1. ZnCu2SiTe2S2(-111) surface (#1): r2SCAN+rVV10 (remark: from the mean of two faces 1.0 eV apart; a learned potential puts a cut that couldn't be used 0.13 J/m² lower) surface ionisation energy I at the semilocal level 5.67 eV, surface χ (semilocal DFT) 4.12 eV
2. orthorhombic ZnGeN2(010) surface (#33), atoms: as cut: r2SCAN+rVV10 surface ionisation energy I at the semilocal level 6.08 eV, surface χ (semilocal DFT) 3.78 eV
3. orthorhombic PbO(001) surface, atoms: as cut, against: water: r2SCAN+rVV10 surface ionisation energy I at the semilocal level 5.34 eV, surface χ (semilocal DFT) 2.96 eV
4. GeSe2 (Fdd2), (010) surface, against: water: r2SCAN+rVV10 (remark: about 0.4 eV more on a face of like energy) surface ionisation energy I at the semilocal level 5.91 eV, surface χ (semilocal DFT) 4.09 eV